Calculated properties

compound, symmetry, system, functional, result
Bi4In2S9, P-3c1, -, r2SCAN+rVV10, mean linear thermal expansion at 300 K 10.0 ppm/K; mean linear thermal expansion from 300 to 1000 K 10.5 ppm/K; fully quasi harmonic thermal expansion at 300 K 10.5 ppm/K; mean Gruneisen parameter at 300 K 1.41; thermal pressure at 300 K 2.2 MPa/K; zero point swelling 0.40 % of volume
Co2Ti3V(PO4)6, P1, -, r2SCAN+U, magnetisation 0.080 T
Pd12Pt3Au, "P4/mmm, #123", -, r2SCAN, site moments (Au) 0.05 μB
Cs2Al2Sb2O7, "P-3m1, #164", -, r2SCAN, electron Frohlich coupling 3.09; electron polaron binding 127 meV; electron polaron mass 1.4 m_e; hole Frohlich coupling 11.5; mean longitudinal polar phonon 40 meV
Bi2Mn2O7, "Fd-3m, #227", -, r2SCAN+U, volume 11.9 Å³ per atom
holmium diboride (HoB2), "P6/mmm, #191", -, r2SCAN, reflectance (450 nm) 29 %; reflectance (550 nm) 34 %; reflectance (633 nm) 36 %; reflectance (650 nm) 36 %
Th2N2Te, I4/mmm, at 300 K, r2SCAN, lattice thermal conductivity (a) 14 W/(m K); lattice thermal conductivity (b) 14 W/(m K); lattice thermal conductivity (c) 2.8 W/(m K)
TiTaFeRu, P4mm, 99Ru Mössbauer spectrum, r2SCAN, isomer shift against Ru metal (Ru) 0.05 mm/s; quadrupole coupling (Ru) 0.05 mm/s; field gradient Vzz (Ru) 0.67 ×10²¹ V/m²; field gradient's asymmetry (Ru) 0.00